DFT results

With r²SCAN+rVV10 with HSE06 band edges, we obtain for the NaF (100) [Fm3̄m]/Si (111) [Fd3̄m] heterojunction a valence offset (film less substrate) of -5.85 eV and a conduction offset (film less substrate) of 1.87 eV. With r²SCAN+rVV10 with HSE06 band edges, we obtain for the LaAlO₃ (112̄0) [R3̄c]/PbS (110) [Fm3̄m] heterojunction a valence offset (film less substrate) of -2.49 eV. Calculations on the AgAlSe₂ (101) [I4̄2d]/AgInS₂ (101) [I4̄2d] heterojunction with DFT-HSE06 (remark: not checked against measurements) yield a valence offset (film less substrate) of 0.08 eV and a conduction offset (film less substrate) of 0.94 eV. Calculations on R-3m RbDyO2(10-11) on F-43m ZnSe(110) with r²SCAN+rVV10 with HSE06 band edges (remark: 4f levels left out) yield a valence offset (film less substrate) of -0.65 eV and a conduction offset (film less substrate) of 2.05 eV.